Simulation summary

| Crystal | Symmetry | System | Functional | Result |
|---|---|---|---|---|
| AlWO4 | C2/m | Al 2p3/2 core level | HSE06 | BE relative to the VBM 72.28 eV |
| CaCuO2 | P4/mmm | O 1s core level, reference: IrO2, in space group 136 | r²SCAN | BE relative to the VBM 528.69 eV; XPS chemical shift -1.31 eV; initial-state shift -2.23 eV; final-state contribution to the core-level shift 0.92 eV |
| CuPt-type InGaP2 | - | In 3d5/2 photoelectron line | HSE06 | BE relative to the VBM 441.13 eV |
| HgCd7Te8 | F-43m | Cd 3d5/2 core level | HSE06 | BE relative to the VBM 402.16 eV |
| lanthanum copper antimonide La3Cu3Sb4 | I-43d | Sb 3d photoelectron line, reference: antimony, in space group 166 | r²SCAN | BE relative to the VBM 527.23 eV; XPS chemical shift -0.97 eV; initial-state shift -1.24 eV; final-state contribution to the core-level shift 0.26 eV |
| Ca3SiO | Pnma | Ca 2p photoelectron line, reference: calcium, in space group 225 | r²SCAN | BE relative to the VBM 345.85 eV; XPS chemical shift -0.35 eV; initial-state shift -1.20 eV; final-state contribution to the core-level shift 0.85 eV |
| AuRu2O3F6 | Cm | Ru 3d5/2 photoelectron line | HSE06 | BE relative to the VBM 280.68 eV |
| niobium vanadium oxide NbVO4 | I4_1md | O 1s photoelectron line | r2SCAN+U | BE relative to the VBM 529.36 eV |
| SrLaAsSe | R3m | As 3d photoelectron line, reference: arsenic, in space group 166 | r²SCAN | BE relative to the VBM 38.70 eV; XPS chemical shift -3.00 eV; initial-state shift -3.44 eV; final-state contribution to the core-level shift 0.44 eV |
| wurtzite-derived Mg2SbN3 | Cmc21 | N 1s core level | HSE06 | BE relative to the VBM 394.08 eV |
| Sr2P2S6 | P2_1/c | S 2p3/2 photoelectron line | HSE06 | BE relative to the VBM 160.16 eV |
| KMoO3(IO3) | P2_1/c | I 3d photoelectron line, reference: PbI2, in space group 164 | r²SCAN | BE relative to the VBM 621.64 eV; XPS chemical shift 3.94 eV; initial-state shift 3.09 eV; final-state contribution to the core-level shift 0.85 eV |